DFT results

At the HSE06 level, Sr3CoRuO6 (C2/c) shows a calculated least direct gap of 2.22 eV.
At the r²SCAN+rVV10 shifted to the HSE06 gap level, monoclinic AgAuI2Cl2 (#15) shows a refractive index at long wavelengths of 2.86, an electronic permittivity of 8.18, a refractive index at 589 nm of 4.17, a birefringence at long wavelengths of 0.696, a birefringence at 589 nm of 2.146 and an onset of direct absorption at 1 per μm of 1.67 eV.